Simulation summary

We ran HSE06 on cubic Ag5 Al4 Ni3 Ti4 (space group P-43m, cubic) and found that its conventional cell volume (16 atoms) is 239.6 Å³. When trigonal Cd1 Cu2 O3 (space group P3m1, trigonal) is calculated with PBE, the unit cell volume (6 atoms) is 79.70 Å³ and the volume per atom is 13.28 Å³. We ran LDA on tetragonal La2 Ni3 P4 (space group P-4m2, tetragonal) and found that its unit cell volume is 142.9 Å³ and its number of formula units Z is 1. We ran r2SCAN on trigonal Bi1 Br1 Li2 Se2 (space group P-3m1, trigonal) and found that its unit cell volume (6 atoms) is 140.2 Å³. When monoclinic Ge3 Mn7 O20 (space group Cm, monoclinic) is calculated with r2SCAN, the conventional cell volume is 732.6 Å³ and the number of atoms in the cell is 60. When rhombohedral Cu3 In1 O6 (space group R-3m, rhombohedral) is calculated with r2SCAN, the volume of the conventional unit cell (hexagonal axes) is 315.0 Å³ and the number of atoms in the cell is 30. When hexagonal ordered Co2Ge0.5Si0.5 (space group P-6m2, hexagonal) is calculated with MACE-MPA-0 (machine-learned potential), the unit cell volume (6 atoms) is 67.51 Å³. We ran LDA on trigonal ordered Ga0.5Al0.5P (space group P3m1, trigonal) and found that its unit cell volume (4 atoms) is 80.31 Å³. We ran LDA on orthorhombic Ag1 Al1 Te2 (space group Amm2, orthorhombic) and found that its cell volume is 208.7 Å³ and its number of formula units Z is 2. We ran CHGNet 0.3.0 (machine-learned potential) on tetragonal Cu1 La1 O6 Ti2 (space group P4/mmm, tetragonal) and found that its volume of the conventional unit cell is 118.6 Å³, its number of atoms in the cell is 10 and its volume per atom is 11.86 Å³. When monoclinic Ir1 Sb2 (space group P21/c, monoclinic) is calculated with r2SCAN, the cell volume V is 268.5 Å³ and the number of formula units Z is 4. When triclinic Al1 Cu2 In1 S3 Se1 (space group P1, triclinic) is calculated with LDA, the unit cell volume is 157.3 Å³, the number of atoms in the cell is 8 and the volume per atom is 19.67 Å³. We ran PBE on tetragonal Bi1 Ni2 Tm5 (space group I4/mcm, tetragonal) and found that its unit-cell volume (32 atoms) is 769.3 Å³ and its volume per atom is 24.04 Å³. When tetragonal Ag16 B15 Cd1 Se32 (space group I-4, tetragonal) is calculated with r²SCANh, the unit cell volume (Z = 2) is 2491 Å³. When HfTi2 (space group P6/mmm) is calculated with r2SCAN, the volume of the unit cell (3 atoms) is 57.36 Å³. We ran PBEsol on orthorhombic Co4 Mo1 Ni2 W1 (space group Cmmm, orthorhombic) and found that its cell volume is 180.6 Å³ and its number of atoms in the cell is 16. When cubic Ge1 Pb1 (space group F-43m, cubic) is calculated with PBEsol, the volume of the unit cell (8 atoms) is 251.1 Å³ and the volume per atom is 31.39 Å³. When monoclinic Cl9 Fe2 K3 (space group Cm, monoclinic) is calculated with r²SCAN+U+rVV10, the cell volume V is 689.4 Å³, the number of atoms in the cell is 28 and the volume per atom is 24.62 Å³. We ran HSE06 on monoclinic Ag4 Ge1 Hg2 Se4 Si1 Te4 (space group C2, monoclinic) and found that its unit cell volume is 936.6 Å³ and its number of formula units Z is 2. When hexagonal Ga1 La1 Pd1 (space group P-6m2, hexagonal) is calculated with r²SCAN+SOC, the unit-cell volume is 68.98 Å³ and the number of formula units Z is 1. We ran PET-OMat-S (machine-learned potential) on cubic Al1 Co1 Ni1 Ti1 (space group F-43m, cubic) and found that its cell volume (16 atoms) is 201.4 Å³. We ran WC on SrCuIn3 (space group I4mm) and found that its unit cell volume is 244.7 Å³, its number of atoms in the cell is 10 and its volume per atom is 24.47 Å³. We ran r2SCAN on rhombohedral Co1 Fe1 Ge1 Ti1 (space group R-3m, rhombohedral) and found that its volume of the conventional unit cell (hexagonal axes) is 293.0 Å³, its number of formula units Z is 6 and its volume per atom is 12.21 Å³. We ran r2SCAN on tetragonal Ba1 Ga6 Zn2 (space group P4/mmm, tetragonal) and found that its unit cell volume (Z = 1) is 181.6 Å³.